LaZnSbO(102) surface [P4/nmm] | r2SCAN | surface energy 0.54 J/m2
Sb2SiTe4 [R-3m], negative charge carriers (e⁻) | HSE06 with spin–orbit coupling | Seebeck coefficient at 600 K (doping 1e+19 per cm³) -232 μV/K | Seebeck coefficient at 600 K (doping 1e+20 per cm³) -155 μV/K | Seebeck coefficient at 600 K (doping 1e+21 per cm³) -108 μV/K
Ni3Sn(PO4)4 [Pm] | r2SCAN+U | mean Bader basin volume (Ni) 8.5 Å³ | mean Bader basin volume (Sn) 9.8 Å³ | mean Bader basin volume (P) 2.8 Å³ | mean Bader basin volume (O) 13.7 Å³
TiTa5Nb6 [Immm] | r2SCAN | mean Bader charge (Ti) 0.98 e | mean Bader charge (Ta) -0.20 e | mean Bader charge (Nb) 0.00 e
silver titanate [C2/c] | r2SCAN with spin–orbit coupling | undoped conductivity over relaxation time (900 K) 0.00047 ×10¹⁸ per Ω m s
Sr3Te2S [I4/mmm], Li(Sr), site 2a at 0 0 0 | r2SCAN+rVV10 with HSE06 band edges (remark: further charges may be stable) | unpaired electrons (charge 0) 1 | unpaired electrons (charge -1) 0.00
Li3ScBi2 [P-3m1], on the lattice of Li3YBi2 | PBEsol+SOC | density of states within about 0.2 eV of the Fermi level 0.223 states/eV per atom
YbRhSn [P-62m] | r2SCAN | interband ε2 (3 eV) 9.7 | interband ε2 (5 eV) 6.8